First-principles data

r2SCAN predicts that AsHTi<sub>3</sub> (Cmcm, orthorhombic) has a magnetic moment per atom of 0.00 μB per atom.

r²SCAN+U predicts that Ge<sub>2</sub>LiO<sub>6</sub>V (C2/c, monoclinic) has a magnetic moment per atom of 0.00 μB per atom.

r2SCAN gives Al<sub>4</sub>Ga<sub>2</sub>O<sub>9</sub> (C2/c, monoclinic) a magnetic moment per atom of 0.00 μB per atom.

PBE gives EuPb (P4/mmm, tetragonal) a magnetic moment per atom of 0.00 μB per atom.